Calculated properties

* CoSb$_2$F$_8$ (C2/m): r²SCAN+U+rVV10 hole effective density of states (Nv) at 300 K 3.3e+20 cm⁻³, energy offset ΔE to the next same-spin valence band 0.24 eV, depth of the opposite-spin valence-band top below the VBM 0.14 eV
* NaHg2MnCl8 (P-1): r²SCAN+U+rVV10 hole effective density of states (Nv) at 300 K 6.5e+19 cm⁻³, energy offset ΔE to the next same-spin valence band 0.43 eV, depth of the opposite-spin valence-band top below the VBM 0.56 eV
* PuCdLi$_2$Cl$_8$ (P2/m): r²SCAN+rVV10 hole effective density of states (Nv) at 300 K 1.8e+20 cm⁻³, energy offset ΔE to the next same-spin valence band 0.07 eV, depth of the opposite-spin valence-band top below the VBM 0.24 eV
* CoC$_4$O$_4$·6H$_2$O (P2$_1$/c): r²SCAN+U+rVV10 hole effective density of states (Nv) at 300 K 9.6e+20 cm⁻³, energy offset ΔE to the next same-spin valence band 0.00 eV, depth of the opposite-spin valence-band top below the VBM 0.08 eV
* Mn3Fe2O8 (Pmn21): r²SCAN+U hole effective density of states (Nv) at 300 K 2e+20 cm⁻³, energy offset ΔE to the next same-spin valence band 0.00 eV, depth of the opposite-spin valence-band top below the VBM 1.50 eV
* Rb4VSe4 (P42/nmc): r²SCAN+rVV10 hole effective density of states (Nv) at 300 K 2.8e+20 cm⁻³, energy offset ΔE to the next same-spin valence band 0.00 eV, depth of the opposite-spin valence-band top below the VBM 1.16 eV
* AmLiCl$_4$ (I4$_1$/a): r2SCAN hole effective density of states (Nv) at 300 K 4.3e+20 cm⁻³, energy offset ΔE to the next same-spin valence band 0.00 eV, depth of the opposite-spin valence-band top below the VBM 1.01 eV
* CsNpP$_2$O$_8$ (P$\bar{3}$): r2SCAN hole effective density of states (Nv) at 300 K 7.8e+20 cm⁻³, energy offset ΔE to the next same-spin valence band 0.27 eV, depth of the opposite-spin valence-band top below the VBM 0.78 eV
* NiMgEuH$_4$ (P2$_1$3): r2SCAN hole effective density of states (Nv) at 300 K 2e+21 cm⁻³, energy offset ΔE to the next same-spin valence band 0.00 eV, depth of the opposite-spin valence-band top below the VBM 1.06 eV
* Ba3CrPu2O9 (P-3m1): r2SCAN hole effective density of states (Nv) at 300 K 5.5e+20 cm⁻³, energy offset ΔE to the next same-spin valence band 0.03 eV, depth of the opposite-spin valence-band top below the VBM 0.14 eV
* AuMnAg$_2$Cl$_8$ (P$\bar{1}$): r²SCAN+U hole effective density of states (Nv) at 300 K 1.4e+20 cm⁻³, energy offset ΔE to the next same-spin valence band 0.02 eV, depth of the opposite-spin valence-band top below the VBM 0.10 eV
* Na2CaNpO4 (P2/m): r2SCAN hole effective density of states (Nv) at 300 K 4.7e+20 cm⁻³, energy offset ΔE to the next same-spin valence band 0.07 eV, depth of the opposite-spin valence-band top below the VBM 2.33 eV
* UTl$_2$I$_4$Br$_2$ (C2/m): r²SCAN+U hole effective density of states (Nv) at 300 K 1.3e+20 cm⁻³, energy offset ΔE to the next same-spin valence band 0.02 eV, depth of the opposite-spin valence-band top below the VBM 0.25 eV
* Cu$_2$Ba$_2$Te$_4$O$_{11}$Br$_2$ (P$\bar{1}$): r2SCAN hole effective density of states (Nv) at 300 K 1.1e+20 cm⁻³, energy offset ΔE to the next same-spin valence band 0.15 eV, depth of the opposite-spin valence-band top below the VBM 0.00 eV
* Mn$_4$SrO$_8$ (C2/m): r²SCAN+U hole effective density of states (Nv) at 300 K 4.7e+19 cm⁻³, energy offset ΔE to the next same-spin valence band 0.02 eV, depth of the opposite-spin valence-band top below the VBM 1.59 eV
* CeNaS$_2$ (R$\bar{3}$m): r2SCAN hole effective density of states (Nv) at 300 K 2.6e+21 cm⁻³, energy offset ΔE to the next same-spin valence band 2.07 eV, depth of the opposite-spin valence-band top below the VBM 2.05 eV